Computed values

formula, space group, method, cell volume V (20 atoms) [Å³]
InAl4Sb2As3, I-4m2, optB86b-vdW, 537.5